Calculated properties

* roquesite (CuInS2): optB86b-vdW cell volume (Z = 4) 341.9 Å³, volume per atom 21.37 Å³